Calculated properties

We ran r²SCAN on RhGaGe (Ima2) and found that its plasma frequency is 5.98 eV, its rms Fermi velocity is 7.05 ×10⁵ m/s, its resistivity times mean free path is 10.6 ×10⁻¹⁶ Ω m², its lowest plasma frequency is 5.03 eV, its highest plasma frequency is 6.43 eV and its resistivity times mean free path along best axis is 9.24 ×10⁻¹⁶ Ω m².
We ran r²SCAN on Zr2Ir2In (P4/mbm) and found that its plasma frequency is 4.27 eV, its rms Fermi velocity is 5.09 ×10⁵ m/s, its resistivity times mean free path is 14.8 ×10⁻¹⁶ Ω m², its lowest plasma frequency is 4.11 eV, its highest plasma frequency is 4.34 eV and its resistivity times mean free path along best axis is 13.5 ×10⁻¹⁶ Ω m².
We ran r2SCAN+rVV10 on ordered RuI2.5Br0.5 (Amm2) and found that its plasma frequency is 0.33 eV, its rms Fermi velocity is 1.13 ×10⁵ m/s, its resistivity times mean free path is 625 ×10⁻¹⁶ Ω m², its lowest plasma frequency is 0.32 eV, its highest plasma frequency is 0.34 eV and its resistivity times mean free path along best axis is 578 ×10⁻¹⁶ Ω m².
When La3Ag4Au4 (Immm) is calculated with r²SCAN, the plasma frequency is 3.75 eV, the rms Fermi velocity is 4.81 ×10⁵ m/s, the resistivity times mean free path is 18.5 ×10⁻¹⁶ Ω m², the lowest plasma frequency is 3.32 eV, the highest plasma frequency is 4.15 eV and the resistivity times mean free path along best axis is 15.3 ×10⁻¹⁶ Ω m².
When dimagnesium silicide (P4/nmm) is calculated with r²SCAN, the plasma frequency is 3.86 eV, the rms Fermi velocity is 6.33 ×10⁵ m/s, the resistivity times mean free path is 22.7 ×10⁻¹⁶ Ω m², the lowest plasma frequency is 2.88 eV, the highest plasma frequency is 4.26 eV and the resistivity times mean free path along best axis is 19.1 ×10⁻¹⁶ Ω m².
When Co5Ga3 (Cmmm) is calculated with r²SCAN, the plasma frequency is 4.76 eV, the rms Fermi velocity is 6.30 ×10⁵ m/s, the resistivity times mean free path is 15.4 ×10⁻¹⁶ Ω m², the lowest plasma frequency is 4.44 eV, the highest plasma frequency is 5.03 eV and the resistivity times mean free path along best axis is 14.3 ×10⁻¹⁶ Ω m².
We ran r²SCAN on Zr5Ge2Bi2 (Cmce) and found that its plasma frequency is 1.91 eV, its rms Fermi velocity is 2.19 ×10⁵ m/s, its resistivity times mean free path is 33.4 ×10⁻¹⁶ Ω m², its lowest plasma frequency is 1.83 eV, its highest plasma frequency is 1.99 eV and its resistivity times mean free path along best axis is 29.6 ×10⁻¹⁶ Ω m².
When Y2Co3Ga4 (Fmmm) is calculated with r²SCAN, the plasma frequency is 3.74 eV, the rms Fermi velocity is 4.10 ×10⁵ m/s, the resistivity times mean free path is 16.5 ×10⁻¹⁶ Ω m², the lowest plasma frequency is 3.59 eV, the highest plasma frequency is 3.96 eV and the resistivity times mean free path along best axis is 14.4 ×10⁻¹⁶ Ω m².
When CaPt2Ge2 (P4/nmm) is calculated with r²SCAN, the plasma frequency is 4.88 eV, the rms Fermi velocity is 6.47 ×10⁵ m/s, the resistivity times mean free path is 13.7 ×10⁻¹⁶ Ω m², the lowest plasma frequency is 1.85 eV, the highest plasma frequency is 5.83 eV and the resistivity times mean free path along best axis is 9.59 ×10⁻¹⁶ Ω m².
When CaMg8Ni4 (I4/mmm) is calculated with r²SCAN, the plasma frequency is 4.52 eV, the rms Fermi velocity is 5.42 ×10⁵ m/s, the resistivity times mean free path is 13.6 ×10⁻¹⁶ Ω m², the lowest plasma frequency is 3.69 eV, the highest plasma frequency is 4.88 eV and the resistivity times mean free path along best axis is 11.8 ×10⁻¹⁶ Ω m².
We ran r2SCAN+rVV10 on Ba2GaGeTe5 (Cmc21) and found that its plasma frequency is 1.67 eV, its rms Fermi velocity is 3.13 ×10⁵ m/s, its resistivity times mean free path is 62.1 ×10⁻¹⁶ Ω m², its lowest plasma frequency is 0.39 eV, its highest plasma frequency is 2.35 eV and its resistivity times mean free path along best axis is 35.1 ×10⁻¹⁶ Ω m².
When Y3RuPd2 (P4/mmm) is calculated with r²SCAN, the plasma frequency is 4.77 eV, the rms Fermi velocity is 6.34 ×10⁵ m/s, the resistivity times mean free path is 14.6 ×10⁻¹⁶ Ω m², the lowest plasma frequency is 4.18 eV, the highest plasma frequency is 5.78 eV and the resistivity times mean free path along best axis is 10.6 ×10⁻¹⁶ Ω m².
We ran r²SCAN on SrLaZn2 (P4/mmm) and found that its plasma frequency is 3.56 eV, its rms Fermi velocity is 4.54 ×10⁵ m/s, its resistivity times mean free path is 19.9 ×10⁻¹⁶ Ω m², its lowest plasma frequency is 3.33 eV, its highest plasma frequency is 3.98 eV and its resistivity times mean free path along best axis is 17.1 ×10⁻¹⁶ Ω m².
We ran r²SCAN on Hf6BAs2 (P-62m) and found that its plasma frequency is 2.62 eV, its rms Fermi velocity is 4.46 ×10⁵ m/s, its resistivity times mean free path is 33.5 ×10⁻¹⁶ Ω m², its lowest plasma frequency is 1.37 eV, its highest plasma frequency is 4.09 eV and its resistivity times mean free path along best axis is 14.0 ×10⁻¹⁶ Ω m².
When Sc2Mg3Al3 (Pm) is calculated with r²SCAN, the plasma frequency is 3.91 eV, the rms Fermi velocity is 4.78 ×10⁵ m/s, the resistivity times mean free path is 17.0 ×10⁻¹⁶ Ω m², the lowest plasma frequency is 3.31 eV, the highest plasma frequency is 4.25 eV and the resistivity times mean free path along best axis is 12.2 ×10⁻¹⁶ Ω m².
We ran r²SCAN on Sr2ScMg3Sn4 (P-4m2) and found that its plasma frequency is 4.29 eV, its rms Fermi velocity is 8.31 ×10⁵ m/s, its resistivity times mean free path is 28.6 ×10⁻¹⁶ Ω m², its lowest plasma frequency is 0.87 eV, its highest plasma frequency is 5.22 eV and its resistivity times mean free path along best axis is 20.0 ×10⁻¹⁶ Ω m².
We ran r²SCAN on Sr2Au3Sn5 (Ibam) and found that its plasma frequency is 4.09 eV, its rms Fermi velocity is 6.97 ×10⁵ m/s, its resistivity times mean free path is 22.2 ×10⁻¹⁶ Ω m², its lowest plasma frequency is 3.24 eV, its highest plasma frequency is 4.53 eV and its resistivity times mean free path along best axis is 17.7 ×10⁻¹⁶ Ω m².
We ran r²SCAN on Zr4PdZn (P4/mmm) and found that its plasma frequency is 3.61 eV, its rms Fermi velocity is 3.87 ×10⁵ m/s, its resistivity times mean free path is 15.5 ×10⁻¹⁶ Ω m², its lowest plasma frequency is 2.99 eV, its highest plasma frequency is 3.88 eV and its resistivity times mean free path along best axis is 13.6 ×10⁻¹⁶ Ω m².
When FeCu4ZnAl2 (P4/mmm) is calculated with r²SCAN, the plasma frequency is 6.51 eV, the rms Fermi velocity is 9.57 ×10⁵ m/s, the resistivity times mean free path is 12.1 ×10⁻¹⁶ Ω m², the lowest plasma frequency is 5.91 eV, the highest plasma frequency is 6.80 eV and the resistivity times mean free path along best axis is 10.9 ×10⁻¹⁶ Ω m².
We ran r²SCAN on Er2Ni21B6 (Fm-3m) and found that its plasma frequency is 2.75 eV, its rms Fermi velocity is 2.51 ×10⁵ m/s, its resistivity times mean free path is 19.2 ×10⁻¹⁶ Ω m² and its spin polarisation of current is 25 %.
When Y2RuZn2 (Immm) is calculated with r²SCAN, the plasma frequency is 3.12 eV, the rms Fermi velocity is 3.54 ×10⁵ m/s, the resistivity times mean free path is 19.3 ×10⁻¹⁶ Ω m², the lowest plasma frequency is 3.04 eV, the highest plasma frequency is 3.17 eV and the resistivity times mean free path along best axis is 18.0 ×10⁻¹⁶ Ω m².
When Pd5In (C2/m) is calculated with r²SCAN, the plasma frequency is 4.71 eV, the rms Fermi velocity is 4.38 ×10⁵ m/s, the resistivity times mean free path is 11.3 ×10⁻¹⁶ Ω m², the lowest plasma frequency is 3.94 eV, the highest plasma frequency is 5.20 eV and the resistivity times mean free path along best axis is 9.75 ×10⁻¹⁶ Ω m².
When SrIn3 (Pmmn) is calculated with r²SCAN, the plasma frequency is 4.75 eV, the rms Fermi velocity is 8.42 ×10⁵ m/s, the resistivity times mean free path is 20.1 ×10⁻¹⁶ Ω m², the lowest plasma frequency is 1.80 eV, the highest plasma frequency is 6.26 eV and the resistivity times mean free path along best axis is 13.4 ×10⁻¹⁶ Ω m².
We ran r²SCAN on Sc5Pd9Si7 (P-6) and found that its plasma frequency is 1.31 eV, its rms Fermi velocity is 1.89 ×10⁵ m/s, its resistivity times mean free path is 58.8 ×10⁻¹⁶ Ω m², its lowest plasma frequency is 1.19 eV, its highest plasma frequency is 1.54 eV and its resistivity times mean free path along best axis is 42.0 ×10⁻¹⁶ Ω m².